Simulation summary

| formula | space group | theory | specific heat at constant volume at 298 K [kJ/(kg K)] |
|---|---|---|---|
| K2CdO2 | Pbcn | DFT-r2SCAN | 0.507 |
| Nd3Si2S8I | C2/c | DFT-r2SCAN | 0.352 |
| MgMnSiO5 | P-1 | r2SCAN+U | 0.708 |
| SrMn4O8 | C2/m | r2SCAN+U | 0.545 |
| MnSnTeO6 | P-31c | r2SCAN+U | 0.417 |
| InTiF6 | P-1 | r2SCAN+U | 0.608 |
| CaMgGe2O6 | C2/c | DFT-r2SCAN | 0.598 |
| Tl3SbS3 | R3m | r2SCAN+rVV10 | 0.202 |
| ZrAsO4 | Cm | DFT-r2SCAN | 0.482 |
| GaAlSb2 | R3m | r2SCAN+rVV10 | 0.272 |
| CaV2O(PO4)2 | Pnma | r2SCAN+U | 0.668 |
| BaCu2O4 | I4_1/a | DFT-r2SCAN | 0.414 |
| K2MgZr2Se6 | C2/m | r2SCAN+rVV10 | 0.346 |
| Sr2Cu3O5 | Cmmm | DFT-r2SCAN | 0.470 |
| minrecordite (CaZn(CO3)2) | - | DFT-r2SCAN | 0.697 |
| Cu2ZnSiSe3S | Cm | DFT-r2SCAN | 0.374 |
| ordered Sr0.5Ca0.5Te2 | P4/nbm | r2SCAN+rVV10 | 0.229 |